compound	symmetry	method	magnon bandwidth W [meV]
monoclinic mercury iridium chloride (HgIrCl6)	#5	r²SCAN	151
orthorhombic nickel platinum antimonide (Ni5Pt2Sb)	#69	r²SCAN	370